Calculated properties

1. IrPt (P4/mmm): LDA (remark: doubtful: it includes the strain energy of another functional's geometry) ΔE_mix vs. Fm-3m Pt and Fm-3m Ir 115.3 meV per atom